Formula	Space group	Theory	Result
Pd2Ni5Fe2	C2/m	r2SCAN meta-GGA	cell volume per atom 11.9 Å3/atom
Bi2Ca	Cmcm	r2SCAN+rVV10	small-sphere absorption in water over the 400–700 nm range 18 μm²/μm³; small-sphere absorption in water over the 700–1350 nm range 4.4 μm²/μm³
TaTlF6	R-3m	r2SCAN meta-GGA	calculated band gap 5.45 eV
Mn3WMo2Nb3Ta3	Imm2	r2SCAN meta-GGA	heat of formation -0.02 eV per atom